At the HSE06+D3 level, xenon in Fm-3m shows a unit cell volume of 287.6 Å³, a number of atoms in the cell of 4 and a volume per atom of 71.90 Å³.

According to HSE06, Y<sub>2</sub>Hf<sub>3</sub>N<sub>6</sub> in C2/m has a conventional cell volume (Z = 2) of 302.5 Å³ and a volume per atom of 13.75 Å³.

According to MACE-MPA-0 (machine-learned potential), Ba2TiSnO6 in Pmm2 has a cell volume of 140.0 Å³, a number of atoms in the cell of 10 and a volume per atom of 14.00 Å³.

According to HSE06, LaBi<sub>2</sub>O<sub>4</sub>Cl in P4/mmm has a cell volume V (Z = 1) of 142.8 Å³.

At the r2SCAN level, GaAlB<sub>2</sub>As<sub>4</sub> in Amm2 shows a volume of the unit cell of 288.6 Å³ and a number of atoms in the cell of 16.

At the PET-OMAD-S (machine-learned potential) level, PdPtZn<sub>10</sub> in C2/m shows a unit cell volume of 330.1 Å³, a number of atoms in the cell of 24 and a volume per atom of 13.76 Å³.

At the PET-OMat-S (machine-learned potential) level, MgGa2O4 in R3m shows a volume of the unit cell (hexagonal axes) of 449.5 Å³ and a number of formula units Z of 6.

At the r2SCAN level, Ga2Al4CrV4SiO24 in P1 shows a unit-cell volume of 427.0 Å³, a number of atoms in the cell of 36 and a volume per atom of 11.86 Å³.

According to PET-OMat-S (machine-learned potential), MgScCuZn in F-43m has a volume of the conventional unit cell of 272.4 Å³, a number of atoms in the cell of 16 and a volume per atom of 17.03 Å³.

At the r2SCAN+rVV10 level, Fr<sub>2</sub>NaCmI<sub>6</sub> in Fm-3m shows a conventional cell volume of 1828 Å³ and a number of atoms in the cell of 40.

According to r2SCAN+rVV10, Na<sub>7</sub>TlSe<sub>2</sub> in I4/mmm has a cell volume of 535.0 Å³ and a number of formula units Z of 2.

According to r2SCAN+rVV10, CsAg<sub>2</sub>PS<sub>4</sub> in I-42m has a unit cell volume (Z = 2) of 381.6 Å³.

At the PBEsol level, Cr3PtSeTe3 in P3m1 shows a unit cell volume (Z = 1) of 160.7 Å³ and a volume per atom of 20.09 Å³.

According to EAM (force field), dhcp aluminium has a unit-cell volume of 67.42 Å³ and a number of atoms in the cell of 4.

According to r2SCAN, B2 TiRu in Pm-3m has a cell volume of 28.82 Å³ and a number of formula units Z of 1.

At the r2SCAN+rVV10 level, C<sub>18</sub>H<sub>11</sub>F<sub>5</sub> in P-1 shows a cell volume (Z = 2) of 667.8 Å³.